With PBEsol+DMFT, we obtain for Ti2Br3ClI2 (Pm) a linear specific heat coefficient γ of 38.704 mJ/(mol K²).